## Ce2SbON [I-4m2], 121Sb Mössbauer spectrum
DFT-r2SCAN results
chemical isomer shift of antimony with respect to InSb: 0.25 mm/s
quadrupole coupling eQV_zz at the Sb site: 4.27 mm/s
antimony electric field gradient (Vzz): -9.75 ×10²¹ V/m²
ηQ(Sb): 0.00

## orthorhombic Na₃Ca₂SbO₆ [Fddd, orthorhombic], Sb-121 Mossbauer data
DFT-r2SCAN results
chemical isomer shift of antimony with respect to InSb: 7.58 mm/s
quadrupole coupling eQV_zz at the Sb site: 0.83 mm/s
antimony electric field gradient (Vzz): -1.89 ×10²¹ V/m²
ηQ(Sb): 0.29

## tetragonal Ho₅Ni₂Sb [I4/mcm, tetragonal], Sb-121 Mossbauer data
DFT-r2SCAN results
chemical isomer shift of antimony with respect to InSb: 1.81 mm/s
quadrupole coupling eQV_zz at the Sb site: -0.28 mm/s
antimony electric field gradient (Vzz): 0.64 ×10²¹ V/m²
ηQ(Sb): 0.00

## cubic Sn₃Sb₄ [P4̄3m, cubic], Sb-121 Mossbauer data
r2SCAN+rVV10 results
chemical isomer shift of antimony with respect to InSb: -2.16 mm/s
quadrupole coupling eQV_zz at the Sb site: 3.33 mm/s
antimony electric field gradient (Vzz): -7.61 ×10²¹ V/m²
ηQ(Sb): 0.00

## Cs2SrMgSb2 [Ibam], 121Sb Mössbauer spectrum
r2SCAN+rVV10 results
chemical isomer shift of antimony with respect to InSb: 1.16 mm/s
quadrupole coupling eQV_zz at the Sb site: 4.62 mm/s
antimony electric field gradient (Vzz): -10.5 ×10²¹ V/m²
ηQ(Sb): 0.71

## Zn2MnSbO6 [P21/m], 121Sb Mössbauer spectrum
DFT-r2SCAN results
chemical isomer shift of antimony with respect to InSb: 7.54 mm/s
quadrupole coupling eQV_zz at the Sb site: -7.56 mm/s
antimony electric field gradient (Vzz): 17.2 ×10²¹ V/m²
ηQ(Sb): 0.78

## monoclinic Au₄Sn₂Sb [P2₁/m, monoclinic], Sb-121 Mossbauer data
DFT-r2SCAN results
chemical isomer shift of antimony with respect to InSb: -2.77 mm/s
quadrupole coupling eQV_zz at the Sb site: -3.97 mm/s
antimony electric field gradient (Vzz): 9.05 ×10²¹ V/m²
ηQ(Sb): 0.78

## orthorhombic Y₅PtSb₂ [Pnma, orthorhombic], Sb-121 Mossbauer data
r2SCAN+rVV10 results
chemical isomer shift of antimony with respect to InSb: 1.77 mm/s
quadrupole coupling eQV_zz at the Sb site: 2.27 mm/s
antimony electric field gradient (Vzz): -5.17 ×10²¹ V/m²
ηQ(Sb): 0.85

## monoclinic Ce₂SbS₅Br [P2₁/c, monoclinic], Sb-121 Mossbauer data
DFT-r2SCAN results
chemical isomer shift of antimony with respect to InSb: -3.84 mm/s
quadrupole coupling eQV_zz at the Sb site: 11.35 mm/s
antimony electric field gradient (Vzz): -25.9 ×10²¹ V/m²
ηQ(Sb): 0.31

## Ba2GaSbS5 [Pnma], 121Sb Mössbauer spectrum
r2SCAN+rVV10 results
chemical isomer shift of antimony with respect to InSb: -5.41 mm/s
quadrupole coupling eQV_zz at the Sb site: 10.70 mm/s
antimony electric field gradient (Vzz): -24.4 ×10²¹ V/m²
ηQ(Sb): 0.49

## AgSbTe2 [R-3m], 121Sb Mössbauer spectrum
r2SCAN+rVV10 results
chemical isomer shift of antimony with respect to InSb: -5.98 mm/s
quadrupole coupling eQV_zz at the Sb site: 0.07 mm/s
antimony electric field gradient (Vzz): -0.152 ×10²¹ V/m²
ηQ(Sb): 0.00

## orthorhombic PtSbTe [Pmn2₁, orthorhombic], Sb-121 Mossbauer data
r2SCAN+rVV10 results
chemical isomer shift of antimony with respect to InSb: -1.84 mm/s
quadrupole coupling eQV_zz at the Sb site: -9.98 mm/s
antimony electric field gradient (Vzz): 22.8 ×10²¹ V/m²
ηQ(Sb): 0.03

## hexagonal Mg₁₄ZnSb [P6̄m2, hexagonal], Sb-121 Mossbauer data
DFT-r2SCAN results
chemical isomer shift of antimony with respect to InSb: -1.01 mm/s
quadrupole coupling eQV_zz at the Sb site: -3.78 mm/s
antimony electric field gradient (Vzz): 8.62 ×10²¹ V/m²
ηQ(Sb): 0.00

## cubic Ba₂SnSbO₆ [Fm3̄m, cubic], Sb-121 Mossbauer data
DFT-r2SCAN results
chemical isomer shift of antimony with respect to InSb: 0.14 mm/s
quadrupole coupling eQV_zz at the Sb site: 0.00 mm/s

## Na2BiSbSe4 [I-4m2], 121Sb Mössbauer spectrum
r2SCAN+rVV10 results
chemical isomer shift of antimony with respect to InSb: -6.77 mm/s
quadrupole coupling eQV_zz at the Sb site: 0.04 mm/s
antimony electric field gradient (Vzz): -0.101 ×10²¹ V/m²
ηQ(Sb): 0.00

## monoclinic Ag₂SbCl₈ [C2/m, monoclinic], Sb-121 Mossbauer data
r2SCAN+rVV10 results
chemical isomer shift of antimony with respect to InSb: 3.10 mm/s
quadrupole coupling eQV_zz at the Sb site: 1.11 mm/s
antimony electric field gradient (Vzz): -2.53 ×10²¹ V/m²
ηQ(Sb): 0.80

## rhombohedral La₈SbP₃Te₄ [R3̄m, rhombohedral], Sb-121 Mossbauer data
r2SCAN+rVV10 results
chemical isomer shift of antimony with respect to InSb: 1.13 mm/s
quadrupole coupling eQV_zz at the Sb site: -0.80 mm/s
antimony electric field gradient (Vzz): 1.83 ×10²¹ V/m²
ηQ(Sb): 0.00

## tetragonal CrPd₅Sb [P4/mmm, tetragonal], Sb-121 Mossbauer data
DFT-r2SCAN results
chemical isomer shift of antimony with respect to InSb: 1.58 mm/s
quadrupole coupling eQV_zz at the Sb site: 1.83 mm/s
antimony electric field gradient (Vzz): -4.18 ×10²¹ V/m²
ηQ(Sb): 0.00

## Li6Mn5SbO12 [C2], 121Sb Mössbauer spectrum
DFT-r2SCAN results
chemical isomer shift of antimony with respect to InSb: 7.66 mm/s
quadrupole coupling eQV_zz at the Sb site: -4.19 mm/s
antimony electric field gradient (Vzz): 9.55 ×10²¹ V/m²
ηQ(Sb): 0.17

## tetragonal BaMgSbF [P4/nmm, tetragonal], Sb-121 Mossbauer data
r2SCAN+rVV10 results
chemical isomer shift of antimony with respect to InSb: 1.25 mm/s
quadrupole coupling eQV_zz at the Sb site: -0.25 mm/s
antimony electric field gradient (Vzz): 0.58 ×10²¹ V/m²
ηQ(Sb): 0.00

## CaCuSb [P63/mmc], 121Sb Mössbauer spectrum
DFT-r2SCAN results
chemical isomer shift of antimony with respect to InSb: 2.14 mm/s
quadrupole coupling eQV_zz at the Sb site: 2.18 mm/s
antimony electric field gradient (Vzz): -4.96 ×10²¹ V/m²
ηQ(Sb): 0.00

## Na3CaEu2BiSb2 [Amm2], 121Sb Mössbauer spectrum
r2SCAN+rVV10 results
chemical isomer shift of antimony with respect to InSb: 1.49 mm/s
quadrupole coupling eQV_zz at the Sb site: 0.92 mm/s
antimony electric field gradient (Vzz): -2.10 ×10²¹ V/m²
ηQ(Sb): 0.14

## monoclinic CsTiSbO₄ [P2₁/m, monoclinic], Sb-121 Mossbauer data
r2SCAN+rVV10 results
chemical isomer shift of antimony with respect to InSb: -2.03 mm/s
quadrupole coupling eQV_zz at the Sb site: 14.41 mm/s
antimony electric field gradient (Vzz): -32.9 ×10²¹ V/m²
ηQ(Sb): 0.10

## hexagonal Hf₃Ti₂Sb₃ [P6₃/mcm, hexagonal], Sb-121 Mossbauer data
DFT-r2SCAN results
chemical isomer shift of antimony with respect to InSb: 2.26 mm/s
quadrupole coupling eQV_zz at the Sb site: -4.93 mm/s
antimony electric field gradient (Vzz): 11.3 ×10²¹ V/m²
ηQ(Sb): 0.83

## Y12Ni6Sb [Im-3], 121Sb Mössbauer spectrum
DFT-r2SCAN results
chemical isomer shift of antimony with respect to InSb: 1.56 mm/s
quadrupole coupling eQV_zz at the Sb site: 0.00 mm/s

## orthorhombic Rb₂SbF₅ [Cmcm, orthorhombic], Sb-121 Mossbauer data
DFT-r2SCAN results
chemical isomer shift of antimony with respect to InSb: -4.63 mm/s
quadrupole coupling eQV_zz at the Sb site: 13.48 mm/s
antimony electric field gradient (Vzz): -30.8 ×10²¹ V/m²
ηQ(Sb): 0.08

## cubic PdPtCuSb [F4̄3m, cubic], Sb-121 Mossbauer data
DFT-r2SCAN results
chemical isomer shift of antimony with respect to InSb: 0.87 mm/s
quadrupole coupling eQV_zz at the Sb site: 0.00 mm/s

## anti-Th3P4-type Y₄Sb₃, Sb-121 Mossbauer data
r2SCAN+rVV10 results
chemical isomer shift of antimony with respect to InSb: 1.69 mm/s
quadrupole coupling eQV_zz at the Sb site: -3.42 mm/s
antimony electric field gradient (Vzz): 7.80 ×10²¹ V/m²
ηQ(Sb): 0.00

## Rb2Zn2SbAs [P-6m2], 121Sb Mössbauer spectrum
r2SCAN+rVV10 results
chemical isomer shift of antimony with respect to InSb: 1.49 mm/s
quadrupole coupling eQV_zz at the Sb site: 2.13 mm/s
antimony electric field gradient (Vzz): -4.86 ×10²¹ V/m²
ηQ(Sb): 0.00

## rhombohedral Mn₂Cm₃Sb₃O₁₄ [R3̄m, rhombohedral], Sb-121 Mossbauer data
DFT-r2SCAN results
chemical isomer shift of antimony with respect to InSb: 7.93 mm/s
quadrupole coupling eQV_zz at the Sb site: 6.26 mm/s
antimony electric field gradient (Vzz): -14.3 ×10²¹ V/m²
ηQ(Sb): 0.09

## tetragonal Pd₅SnSb [P4/mmm, tetragonal], Sb-121 Mossbauer data
DFT-r2SCAN results
chemical isomer shift of antimony with respect to InSb: 1.85 mm/s
quadrupole coupling eQV_zz at the Sb site: 1.56 mm/s
antimony electric field gradient (Vzz): -3.56 ×10²¹ V/m²
ηQ(Sb): 0.00

## monoclinic Ba₂BiSbO₆, Sb-121 Mossbauer data
DFT-r2SCAN results
chemical isomer shift of antimony with respect to InSb: 7.48 mm/s
quadrupole coupling eQV_zz at the Sb site: 0.11 mm/s
antimony electric field gradient (Vzz): -0.25 ×10²¹ V/m²
ηQ(Sb): 0.53